Computed values

At the DFT (r2SCAN) level, Co4CaB (space group P6/mmm, hexagonal) shows a total spin moment per formula unit of 0.00 μB.

At the DFT (r2SCAN) level, W8Nb2Ta (space group C2/m, monoclinic) shows a total spin moment per formula unit of 0.00 μB.

At the DFT (r2SCAN) level, WLa2O6 (space group Pmn2_1, orthorhombic) shows a total spin moment per formula unit of 0.00 μB.

According to DFT (r2SCAN), RhCuLi2O4 (space group P2/m, monoclinic) has a total spin moment per formula unit of 0.00 μB.